Computed values

According to DFT-r2SCAN, a dilute Mo impurity in cubic TaC (remark: it replaces Ta; with a chemical potential of -1.38 eV for the replaced atom) has a heat of solution from its element of 0.03 eV.
At the DFT-r2SCAN level, a dilute Hf solute in CoRu7 (P-6m2) (remark: it replaces Ru; with a chemical potential of 0.0 eV for the replaced atom) shows a heat of solution from its element of -0.97 eV.
At the DFT-r2SCAN level, a dilute P impurity in orthorhombic FePd2Se2 (Ibam) (remark: it replaces Se; with a chemical potential of -0.63 eV for the replaced atom) shows a heat of solution from its element of -0.86 eV.
According to DFT-r2SCAN, a dilute Si impurity in CsCl-type ScAl (remark: it replaces Al; with a chemical potential of -0.76 eV for the replaced atom) has a heat of solution from its element of -0.68 eV.